HSE06 + SOC predicts that holes in SrSbF5 (Pbcm) has a peak τ-scaled power factor σS²/τ at 300 K of 6.4 ×10¹⁰ W/(m K² s), a peak τ-scaled power factor σS²/τ at 600 K of 13 ×10¹⁰ W/(m K² s) and a peak τ-scaled power factor σS²/τ at 900 K of 18 ×10¹⁰ W/(m K² s). r2SCAN + SOC gives p-type conduction in BaYS2F (P4/mmm, No. 123) a peak τ-scaled power factor σS²/τ at 300 K of 7.3 ×10¹⁰ W/(m K² s), a peak τ-scaled power factor σS²/τ at 600 K of 28 ×10¹⁰ W/(m K² s) and a peak τ-scaled power factor σS²/τ at 900 K of 55 ×10¹⁰ W/(m K² s). r2SCAN + SOC gives holes in Ga4GeSb2Se (I-42m) (remark: The undoped crystal's own electrons and holes change the coefficient by 10 μV/K or more up to 10¹⁹ per cm³ at 600 K and up to 10¹⁹ at 900 K, and the second set's often at heavier doping and lower temperature too. Those values, of which some even have their sign reversed, hang on the gap, and on giving electrons and holes the same relaxation time. r2SCAN usually makes a gap too narrow. HSE06 gives these bands a gap of 0.58 eV) a peak thermoelectric power factor per relaxation time at 300 K for a thermopower magnitude of 100 μV/K or more of 5.2 ×10¹⁰ W/(m K² s), a peak thermoelectric power factor per relaxation time at 600 K for a thermopower magnitude of 100 μV/K or more of 22 ×10¹⁰ W/(m K² s) and a peak thermoelectric power factor per relaxation time at 900 K for a thermopower magnitude of 100 μV/K or more of 48 ×10¹⁰ W/(m K² s). HSE06 + SOC predicts that p-type conduction in 2H-gallium antimonide has a peak τ-scaled power factor σS²/τ at 300 K of 2.9 ×10¹⁰ W/(m K² s), a peak τ-scaled power factor σS²/τ at 600 K of 9.5 ×10¹⁰ W/(m K² s) and a peak τ-scaled power factor σS²/τ at 900 K of 18 ×10¹⁰ W/(m K² s). HSE06 + SOC gives holes in MgZr(SO4)3 (R3c) (remark: The holes are so heavy that they may hop rather than move in bands, which the calculation assumes) a peak τ-scaled power factor σS²/τ at 300 K of 3.8 ×10¹⁰ W/(m K² s), a peak τ-scaled power factor σS²/τ at 600 K of 5.5 ×10¹⁰ W/(m K² s) and a peak τ-scaled power factor σS²/τ at 900 K of 5.5 ×10¹⁰ W/(m K² s). HSE06 + SOC predicts that p-type conduction in SrTi(BO3)2 (R-3, No. 148) has a peak τ-scaled power factor σS²/τ at 300 K of 21 ×10¹⁰ W/(m K² s), a peak τ-scaled power factor σS²/τ at 600 K of 31 ×10¹⁰ W/(m K² s) and a peak τ-scaled power factor σS²/τ at 900 K of 30 ×10¹⁰ W/(m K² s). r2SCAN + SOC predicts that electron transport in Ag2Mo3Te3O16 (C2, No. 5) has a peak τ-scaled power factor σS²/τ at 300 K of 4.6 ×10¹⁰ W/(m K² s), a peak τ-scaled power factor σS²/τ at 600 K of 5.5 ×10¹⁰ W/(m K² s) and a peak τ-scaled power factor σS²/τ at 900 K of 5.7 ×10¹⁰ W/(m K² s). HSE06 + SOC predicts that holes in ZnAl10O16 (R3m) (remark: The holes are so heavy that they may hop rather than move in bands, which the calculation assumes) has a peak τ-scaled power factor σS²/τ at 300 K of 10 ×10¹⁰ W/(m K² s), a peak τ-scaled power factor σS²/τ at 600 K of 9.8 ×10¹⁰ W/(m K² s) and a peak τ-scaled power factor σS²/τ at 900 K of 12 ×10¹⁰ W/(m K² s). HSE06 + SOC gives p-type conduction in bismuth oxysulfide (Pnnm, No. 58) a peak τ-scaled power factor σS²/τ at 300 K of 23 ×10¹⁰ W/(m K² s), a peak τ-scaled power factor σS²/τ at 600 K of 73 ×10¹⁰ W/(m K² s) and a peak τ-scaled power factor σS²/τ at 900 K of 110 ×10¹⁰ W/(m K² s). r2SCAN + SOC predicts that electron transport in InSbTe2 (R3m, No. 160) (remark: The undoped crystal's own electrons and holes change the coefficient by 10 μV/K or more up to 10²⁰ per cm³ at 300 K, up to 10²⁰ at 600 K and up to 10²⁰ at 900 K, and the second set's often at heavier doping and lower temperature too. Those values, of which some even have their sign reversed, hang on the overlap, and on giving electrons and holes the same relaxation time. r2SCAN can close a real gap. HSE06 gives these bands no gap) has a peak τ-scaled power factor σS²/τ at 300 K of 21 ×10¹⁰ W/(m K² s), a peak τ-scaled power factor σS²/τ at 600 K of 72 ×10¹⁰ W/(m K² s) and a peak τ-scaled power factor σS²/τ at 900 K of 130 ×10¹⁰ W/(m K² s). r2SCAN + SOC gives electron transport in Sb2SeS2 (Pnma, No. 62) (remark: The undoped crystal's own electrons and holes change the coefficient by 10 μV/K or more up to 10¹⁸ per cm³ at 600 K and up to 10¹⁹ at 900 K, and the second set's often at heavier doping and lower temperature too. Those values hang on the gap, and on giving electrons and holes the same relaxation time. r2SCAN usually makes a gap too narrow. HSE06 gives these bands a gap of 0.73 eV) a peak τ-scaled power factor σS²/τ at 300 K of 42 ×10¹⁰ W/(m K² s), a peak τ-scaled power factor σS²/τ at 600 K of 84 ×10¹⁰ W/(m K² s) and a peak τ-scaled power factor σS²/τ at 900 K of 110 ×10¹⁰ W/(m K² s). r2SCAN + SOC predicts that p-type conduction in NaNdSe2 (R-3m, No. 166) has a peak τ-scaled power factor σS²/τ at 300 K of 9.1 ×10¹⁰ W/(m K² s), a peak τ-scaled power factor σS²/τ at 600 K of 22 ×10¹⁰ W/(m K² s) and a peak τ-scaled power factor σS²/τ at 900 K of 36 ×10¹⁰ W/(m K² s). HSE06 + SOC gives electron transport in Sr2ScGaS5 (Cmc2_1, No. 36) a peak thermoelectric power factor per relaxation time at 300 K for a thermopower magnitude of 100 μV/K or more of 5.5 ×10¹⁰ W/(m K² s). HSE06 + SOC predicts that electron transport in LuBiO3 (C2/c, No. 15) has a peak τ-scaled power factor σS²/τ at 300 K of 4.9 ×10¹⁰ W/(m K² s), a peak τ-scaled power factor σS²/τ at 600 K of 14 ×10¹⁰ W/(m K² s) and a peak τ-scaled power factor σS²/τ at 900 K of 24 ×10¹⁰ W/(m K² s). HSE06 + SOC gives electron transport in RbAuI3 (C2/m, No. 12) a peak τ-scaled power factor σS²/τ at 300 K of 10 ×10¹⁰ W/(m K² s), a peak τ-scaled power factor σS²/τ at 600 K of 18 ×10¹⁰ W/(m K² s) and a peak τ-scaled power factor σS²/τ at 900 K of 26 ×10¹⁰ W/(m K² s). HSE06 + SOC gives electron transport in silver arsenate (C2/c, No. 15) a peak τ-scaled power factor σS²/τ at 300 K of 3.0 ×10¹⁰ W/(m K² s), a peak τ-scaled power factor σS²/τ at 600 K of 8.4 ×10¹⁰ W/(m K² s) and a peak τ-scaled power factor σS²/τ at 900 K of 15 ×10¹⁰ W/(m K² s).